| Crystal | Symmetry | Theory | Result |
|---|---|---|---|
| TiNH | F4̄3m | SevenNet-0 (machine-learned potential) | volume of the unit cell 102.1 Å³; number of formula units Z 4 |
| Ga₂AuCuTe₄ | Pc | HSE06 | volume of the unit cell (16 atoms) 461.1 Å³ |
| InAg₂NaCl₆ | R3 | MACE-MPA-0 (machine-learned potential) | cell volume (hexagonal axes, 30 atoms) 773.5 Å³ |
| Zn₃Ni₂Sc | P6/mmm | r2SCAN | conventional cell volume (18 atoms) 257.2 Å³ |
| HgTiB | P6₃/mmc | r2SCAN | conventional cell volume 169.8 Å³; number of atoms in the cell 12 |
| Nb₇Si | I4/mmm | PBEsol | cell volume V (Z = 2) 270.8 Å³ |
| zinc silicate phase II | - | r2SCAN | volume of the conventional unit cell 316.7 Å³; number of atoms in the cell 28; volume per atom 11.31 Å³ |
| VZn₁₂Cd₃Se₁₆ | R3m | r2SCAN | unit cell volume (hexagonal axes, Z = 3) 2301 Å³ |
| ThLiON | Pnma | r2SCAN | unit cell volume (Z = 4) 234.9 Å³ |
| olivine-type GdNaGeO₄ | - | PBE0 | unit-cell volume 401.0 Å³; number of atoms in the cell 28 |
| Eu2Zn2O2SeS | P3m1 | r2SCAN | volume of the unit cell (Z = 1) 154.8 Å³ |
| phenakite-type lithium molybdate | - | revPBE+D3 | unit cell volume (hexagonal axes, Z = 18) 1700 Å³ |